Simulation summary

Q: What does r2SCAN+U+rVV10 give for CdMnI4 (C2/m, No. 12)?
A: The unit-cell volume (12 atoms) is 419.6 Å³.

Q: What does MACE-MPA-0 (machine-learned potential) give for ordered Sn0.75Ge0.25O2 (Pmm2, No. 25)?
A: The unit-cell volume is 284.6 Å³, the number of atoms in the cell is 24 and the volume per atom is 11.86 Å³.

Q: What does r2SCAN meta-GGA give for SrMnAsF (P4/nmm, No. 129)?
A: The unit-cell volume is 155.1 Å³, the number of formula units Z is 2 and the volume per atom is 19.39 Å³.

Task: estimate the HSE06 hybrid DFT result for SiGeO4 (Cm).
Answer: unit-cell volume 402.7 Å³ and number of formula units Z 4